crystal & space group & case & experiment & method & remark & result \\
\hline
orthorhombic Cu$_{2}$SnSiO$_{6}$ & No. 25 & - & - & PBEsol+SOC & not the ground state & largest on-site spin moment 0.582 μ_B; largest single-atom μ$_{orb}$ (magnitude) 0.050 μ_B \\
calcium oxyapatite (Ca$_{10}$O(PO$_{4}$)$_{6}$) & - & - & Ca10O(PO4)6 (voelckerite (apatite group)): refractive index = 1.633 (at 589 nm) & r2SCAN & - & ordinary index of refraction n$_{o}$ (E ⊥ c) 1.672; refractive index for light polarized along the c axis 1.677 \\
monoclinic C$_{2}$H$_{6}$Cu & No. 14 & - & - & LDA & - & density of states within about 0.4 eV of the Fermi energy 0.087 states/eV per atom \\
Al2SiTe & I-42d & - & - & HSE06 & - & theoretical E$_{g}$ 1.58 eV \\
orthorhombic Cs$_{3}$KF$_{4}$ & No. 65 & - & - & r2SCAN & - & distance to the convex hull 25 meV per atom; cohesive energy per atom 3.65 eV per atom; calculated density 4.25 g/cc \\
fcc Pt (100) deposited on orthorhombic BaTiO$_{3}$ (100) & - & - & - & r2SCAN+rVV10 & this method failed a lab check: work of separation & separation work 2.09 J m-2 \\
Ca2RhPtZn & Imm2 & (110) surface, ending in half a plane of Zn over Ca & - & r2SCAN & - & specific surface energy 1.12 J m-2 \\
pyrite platinum dinitride & - & Ni atom occupying a Pt lattice site, 1 in every 16 substituted & - & PBEsol+DMFT & - & largest persistent d-electron local moment in the paramagnet 0.016 μ_B; maximum short-time (τ = 0) d-shell moment 1.151 μ_B \\